| crystal | symmetry | method | volume per atom [Å³/atom] |
|---|---|---|---|
| CdIn7Ga2ON9 | P1, No. 1 | r²SCAN | 15 |